First-principles data

We ran GGA-PBEsol on rock-salt ScN (Fm-3m) and found that its unit cell volume (Z = 4) is 89.47 Å³.